[DFT (r2SCAN)] Ba₂CaMoO₆ (space group C2/m, No. 12): formation energy = -2.95 eV per atom
[DFT (r2SCAN)] Ca₄Mg₃H₁₄ (space group P6̄2m, No. 189): electrons per atom (filled shells, H 1s) = 1.7, band centre from the valence band top (filled shells, H 1s) = -2.19 eV
[PET-MAD-S 1.6 (machine-learned potential)] Al3BNAs3 (space group Cm): formation energy = -0.33 eV per atom
[DFT (r2SCAN)] HfGe₂N₄ (space group P3̄m1, No. 164): net magnetic moment = 0.00 μB per atom
[SevenNet-l3i5 (machine-learned potential)] CaInMnF₆ (space group P312, No. 149) (remark: doubtful: it relaxed to a cell whose proportions differ from the given one's by over 8%): lowest optical phonon at the zone centre (negative if imaginary) = 61.26 cm⁻¹
[DFT (r2SCAN)] MgPtZn₂ (space group I4/mmm, No. 139): mean Bader charge (Mg) = 1.61 e, mean Bader charge (Pt) = -1.67 e, mean Bader charge (Zn) = 0.03 e
[DFT (r2SCAN)] Sc2Pt3Cu2 (space group C2/m): resistivity times mean free path along worst axis = 17.6 ×10⁻¹⁶ Ω m²
[r²SCAN with HSE06 band edges] Y₂ScInS₆ (space group R3, No. 146), point defect Mn_{Sc}: zero phonon line (electron capture at charge 0) = 1.60 eV, relaxation energy (electron capture at charge 0) = 0.53 eV, mean phonon energy (electron capture at charge 0) = 30 meV, lower bound on the Huang Rhys factor (electron capture at charge 0) = 18.0, classical barrier to nonradiative capture (electron capture at charge 0) = 0.54 eV, emission peak if radiative (electron capture at charge 0) = 1.07 eV